We ran TASK on 4H-gallium phosphide and found that its excess of the minimum direct energy gap over Eg (DFT, TASK functional) is 0.10 eV.
We ran TASK on ordered Hf0.75Ti0.25O2 in P-1 and found that its excess of the minimum direct energy gap over Eg (DFT, TASK functional) is 0.03 eV.